Calculated properties

| Compound | Symmetry | System | Method | Remark | Result | measured |
|---|---|---|---|---|---|---|
| Pt5P2 | C2/c | - | DFT (r2SCAN) | - | stiffness matrix element C46 6.8 GPa | - |
| Ge(110) covered by MoSi2 | - | - | DFT (r2SCAN) | - | γ_int 1.63 J/m^2 | - |
| Ge3As2Se6 | R-3m, No. 166 | - | HSE06 with spin–orbit coupling | - | Seebeck coefficient Sa of the undoped material at 600 K 35 uV/K; Seebeck coefficient Sa of the undoped material at 900 K 14 uV/K | - |
| ZnMn3F8 | C222, No. 21 | - | r2SCAN+U | - | Zn-site Vzz -1.48 ×10²¹ V/m²; ηQ(Zn) 0.71; Zn NQCC (absolute value) 4.37 MHz; position of the highest-frequency peak in the zinc NQR spectrum 1.21 MHz | - |
| Rb3La2YSe6 | C2/m | - | r2SCAN+rVV10 | - | electron m* (∥ b) 0.58 mₑ; electron effective mass in a direction tilted 6 degrees from the a axis 0.59 mₑ; electron effective mass along a direction 6° from the reciprocal axis c* 0.70 mₑ | - |
| MgSO3·6H2O | R3 | - | r2SCAN+rVV10 | - | F_vib including zero-point energy at 50 K 200 meV atom⁻¹; F_vib including zero-point energy at 100 K 199 meV atom⁻¹; F_vib including zero-point energy at 200 K 193 meV atom⁻¹; F_vib including zero-point energy at 298 K 182 meV atom⁻¹; F_vib including zero-point energy at 600 K 126 meV atom⁻¹; F_vib including zero-point energy at 1000 K 12 meV atom⁻¹ | - |
| PbCd2O4 | Pbam, No. 55 | - | hybrid DFT (HSE06) | - | computed lowest direct bandgap 1.27 eV; bandgap calculated with spin–orbit coupling (SOC) 1.17 eV; computed smallest same-k valence-to-conduction gap with SOC 1.28 eV | PbCd2O4 (amorphous): optical gap = 1.8 eV |
| C9H3F5O2 | P-1 | - | r2SCAN+rVV10 | - | E(VB) − E(VB−1) 0.00 eV | - |
| V3BN | Pnma, No. 62 | - | DFT (r2SCAN) | - | rigidity modulus 153 GPa; elastic modulus 389 GPa | - |
| La2Cu2O2TeS | P4mm, No. 99 | Pr atom occupying a La lattice site, Wyckoff position 1b at (0.5, 0.5, 0.27), most favourable chemical potential limit for the defect | r2SCAN with HSE06 band edges | - | formation energy (charge 0, Fermi level at VBM) 0.07 eV | - |
| MnTe2 | Pnnm, No. 58 | (010) surface, terminated by Te over Mn | DFT (r2SCAN) | - | direction-averaged surface stress (tensile positive) 0.4 N/m | - |
| Mo5B3 | I4/mcm, No. 140 | - | DFT (r2SCAN) | without LO-TO splitting | ω_max(Γ) 630 cm⁻¹ | - |
| Al2TiTe5 | C2/m, No. 12 | - | r2SCAN+rVV10 | - | formation energy from the elements -0.6 eV/atom | - |
| NaTbSe2 | R-3m, No. 166 | T = 300 K | r2SCAN+rVV10 | - | median group velocity of heat-carrying phonons along the direction of highest thermal conductivity 1.4 km/s; median relaxation time τ of the heat carriers in the direction of maximum thermal conductivity 12 ps | - |
| CaTiO(PO4) | C2/c, No. 15 | - | r2SCAN+U | - | Ca-site Vzz 5.28 ×10²¹ V/m²; ηQ(Ca) 0.93; Ca NQCC (absolute value) 5.21 MHz; position of the highest-frequency peak in the calcium NQR spectrum 1.01 MHz; Ti-site Vzz -6.93 ×10²¹ V/m²; ηQ(Ti) 0.07 | - |
| VRh3 | Pm-3m | +1.5% uniaxial strain along [111] | MACE-MPA-0 (machine-learned potential) | - | minimum optical phonon frequency ω_min at the Γ point (imaginary modes negative) 101.1 cm⁻¹ | - |